[r²SCAN] tetragonal Ti3Ir2Pt [P4/mmm, no. 123], -1.2% biaxial strain in the (001) plane: ε⊥ (normal to the (001) plane) = 0.995 %